Calculated properties

Task: estimate the vdW-DF2 result for KLuW₂O₈ (C2/c, monoclinic).
Answer: unit cell volume (48 atoms) 665.8 Å³

Task: estimate the DFT (PBEsol) result for MgHg₃S₂Se₂ (R3m, rhombohedral).
Answer: unit cell volume (hexagonal axes) 634.9 Å³ and number of formula units Z 3

Q: What does r²SCAN+rVV10 give for ordered Hg₀.₂₅Cd₀.₅Zn₀.₂₅Se (Pmn2₁, orthorhombic)?
A: The unit cell volume (16 atoms) is 430.4 Å³ and the volume per atom is 26.90 Å³.

Task: estimate the hybrid DFT (HSE06) result for CsO₂Cl (Cmcm, orthorhombic).
Answer: unit cell volume (Z = 4) 387.6 Å³

Task: estimate the DFT (r2SCAN) result for La₂PdSi₂ (C2/m, monoclinic).
Answer: unit cell volume (20 atoms) 477.8 Å³

Q: What does N12 give for MnNi₂Ga (Fm3̄m, cubic)?
A: The unit cell volume (16 atoms) is 186.3 Å³.

Q: What does DFT (PBEsol) give for Cu₃ScAl₂O₆ (C2/m, monoclinic)?
A: The unit cell volume (Z = 2) is 258.5 Å³.

Q: What does r²SCAN+rVV10 give for AcScS₃ (Pnma, orthorhombic)?
A: The unit cell volume (Z = 4) is 473.2 Å³.

Task: estimate the DFT (PBE) result for Mg2SnSiP4 (I-4).
Answer: unit cell volume 372.7 Å³ and number of formula units Z 2

Task: estimate the DFT (r2SCAN) result for BaAl2S4 (I422).
Answer: unit cell volume (14 atoms) 359.5 Å³

Q: What does DFT (PBEsol) give for Mn₆NiAs₂ (P6̄2m, hexagonal) (remark: doubtful)?
A: The unit cell volume (Z = 1) is 115.5 Å³.

Q: What does PET-OMAD-S (machine-learned potential) give for Y₂Te₃ (Fddd, orthorhombic)?
A: The unit cell volume is 2659 Å³ and the number of formula units Z is 16.